{"compound": "CsLaS2", "space_group": "R-3m", "method": "r²SCAN+rVV10", "unit cell volume (hexagonal axes) [Å³]": 387.8, "number of atoms in the cell": 12, "volume per atom [Å³]": 32.32}
{"compound": "VMoN2", "space_group": "P4/mmm", "method": "MACE-MPA-0 (machine-learned potential)", "unit cell volume [Å³]": 37.65, "number of formula units Z": 1}
{"compound": "Al5P2As3", "space_group": "I-4m2", "method": "GFN1-xTB (tight binding)", "unit cell volume [Å³]": 430.6, "number of formula units Z": 2, "volume per atom [Å³]": 21.53}
{"compound": "Ga3N2As", "space_group": "I-4m2", "method": "HSE", "unit cell volume [Å³]": 174.8, "number of atoms in the cell": 12}